Simulation summary

## Zr2NiRu (space group Pmc2_1, orthorhombic)
HSE06 results
formation energy from the elements: -0.54 eV/atom

## Hf2RuRh (space group Fm-3m, cubic)
MS-PBEl results
formation energy from the elements: -0.85 eV/atom